Calculated properties

According to r2SCAN, tetragonal Y$_{2}$Ir$_{3}$PdGa$_{4}$ (space group P$\bar{4}$m2, no. 115) has an interband imaginary permittivity ε″ at 3 eV of 11 and an interband imaginary permittivity ε″ at 5 eV of 6.6.

According to r2SCAN, cubic Mg$_{6}$Sn$_{2}$N (space group Fm$\bar{3}$m, no. 225) has an interband imaginary permittivity ε″ at 0.5 eV of 36, an interband imaginary permittivity ε″ at 0.75 eV of 9.4, an interband imaginary permittivity ε″ at 1 eV of 3.9, an interband imaginary permittivity ε″ at 1.25 eV of 13, an interband imaginary permittivity ε″ at 1.5 eV of 18 and an interband imaginary permittivity ε″ at 2 eV of 27.

According to r2SCAN, orthorhombic Ba$_{2}$ZnGe$_{3}$ (space group Fmmm, no. 69) has an interband imaginary permittivity ε″ at 0.5 eV of 21, an interband imaginary permittivity ε″ at 0.75 eV of 17, an interband imaginary permittivity ε″ at 1 eV of 15, an interband imaginary permittivity ε″ at 1.25 eV of 12, an interband imaginary permittivity ε″ at 1.5 eV of 12 and an interband imaginary permittivity ε″ at 2 eV of 13.

At the r2SCAN level, hexagonal Pd$_{3}$In$_{2}$ (space group P6$_{3}$/mmc, no. 194) shows an interband imaginary permittivity ε″ at 3 eV of 9.8 and an interband imaginary permittivity ε″ at 5 eV of 5.0.

At the r2SCAN+rVV10 level, rhombohedral Zr$_{3}$SbSe$_{8}$ (space group R$\bar{3}$m, no. 166) shows an interband imaginary permittivity ε″ at 0.5 eV of 1.0, an interband imaginary permittivity ε″ at 0.75 eV of 1.8, an interband imaginary permittivity ε″ at 1 eV of 2.3, an interband imaginary permittivity ε″ at 1.25 eV of 3.8, an interband imaginary permittivity ε″ at 1.5 eV of 6.2 and an interband imaginary permittivity ε″ at 2 eV of 11.

According to r2SCAN, orthorhombic Sr$_{2}$Pd$_{5}$Cu$_{5}$ (space group Pmmm, no. 47) has an interband imaginary permittivity ε″ at 3 eV of 11 and an interband imaginary permittivity ε″ at 5 eV of 4.8.

According to r2SCAN, tetragonal ScTaPt$_{6}$ (space group P4/mmm, no. 123) has an interband imaginary permittivity ε″ at 3 eV of 29 and an interband imaginary permittivity ε″ at 5 eV of 8.4.

At the r2SCAN level, orthorhombic Pd$_{6}$Cu$_{5}$In (space group Cmmm, no. 65) shows an interband imaginary permittivity ε″ at 0.5 eV of 22, an interband imaginary permittivity ε″ at 0.75 eV of 25, an interband imaginary permittivity ε″ at 1 eV of 36, an interband imaginary permittivity ε″ at 1.25 eV of 33, an interband imaginary permittivity ε″ at 1.5 eV of 29 and an interband imaginary permittivity ε″ at 2 eV of 17.

At the r2SCAN level, rhombohedral Hf$_{6}$SnC (space group R$\bar{3}$, no. 148) shows an interband imaginary permittivity ε″ at 0.5 eV of 40, an interband imaginary permittivity ε″ at 0.75 eV of 42, an interband imaginary permittivity ε″ at 1 eV of 33, an interband imaginary permittivity ε″ at 1.25 eV of 25, an interband imaginary permittivity ε″ at 1.5 eV of 21 and an interband imaginary permittivity ε″ at 2 eV of 21.

At the r2SCAN level, tetragonal LaCoC$_{2}$ (space group P4$_{1}$, no. 76) shows an interband imaginary permittivity ε″ at 0.5 eV of 9.1, an interband imaginary permittivity ε″ at 0.75 eV of 13, an interband imaginary permittivity ε″ at 1 eV of 17, an interband imaginary permittivity ε″ at 1.25 eV of 15, an interband imaginary permittivity ε″ at 1.5 eV of 18 and an interband imaginary permittivity ε″ at 2 eV of 20.

At the r2SCAN level, tetragonal Li$_{4}$AgGaAl$_{2}$ (space group P$\bar{4}$m2, no. 115) shows an interband imaginary permittivity ε″ at 3 eV of 20 and an interband imaginary permittivity ε″ at 5 eV of 4.2.

According to r2SCAN, orthorhombic Mg$_{2}$Ga (space group Pnma, no. 62) has an interband imaginary permittivity ε″ at 0.5 eV of 53, an interband imaginary permittivity ε″ at 0.75 eV of 32, an interband imaginary permittivity ε″ at 1 eV of 34, an interband imaginary permittivity ε″ at 1.25 eV of 40, an interband imaginary permittivity ε″ at 1.5 eV of 54 and an interband imaginary permittivity ε″ at 2 eV of 41.